DFT results

## Pd3La2Ge4Si (P-4m2, tetragonal)
r²SCAN results
hyperbolic bandwidth: 0.00 eV
average interband ε₂ between 800 and 2500 nm: 37

## YWN3 (Pmc21)
r²SCAN results
ε∞: 8.17
ε_ion: 14.9
refractive index (RI): 2.86
n_max − n_min: 0.251
reflectance R (hν < Eg): 0.232
electronic polarizability volume: 10.9 Å³ per formula unit

## Pt6Sc2B (Fm-3m, cubic)
MACE-MPA-0 (machine-learned potential) results
E_form: -0.98 eV atom⁻¹

## Mn17Sc2C3 (P1, triclinic)
r²SCAN results
total magnetic moment per atom: 0.14 μ_B/atom

## TiZrCa2N4 (P2/m, monoclinic)
r²SCAN results
n(Zr 4d) per atom summed over filled states: 2.1
band center ε_4d − E_VBM of occupied Zr states: -3.08 eV
n(Ti 3d) per atom summed over filled states: 2.2
band center ε_3d − E_VBM of occupied Ti states: -2.82 eV
n(N 2p) per atom summed over filled states: 4.4
band center ε_2p − E_VBM of occupied N states: -2.41 eV

## alpha-Bi2SeO5 (Aem2)
r2SCAN+rVV10 results
remark: doubtful: it includes the strain energy of another functional's geometry
E_form: -1.26 eV atom⁻¹
experiment: formation enthalpy -902.5 kJ/mol (298.15 K, determinations scatter widely, none recommended, solution calorimetry)

## MoGdCa2O6 (P21/c, monoclinic)
r2SCAN+U results
n(Gd 5d) per atom summed over filled states: 1.3
band center ε_5d − E_VBM of occupied Gd states: -4.26 eV
n(Gd 4f) per atom summed over filled states: 7.1
band center ε_4f − E_VBM of occupied Gd states: -3.64 eV
n(Mo 4d) per atom summed over filled states: 3.5
band center ε_4d − E_VBM of occupied Mo states: -5.13 eV

## PuSr2KBr8 (P2/m, monoclinic)
r2SCAN+rVV10 results
total magnetic moment per atom: 0.42 μ_B/atom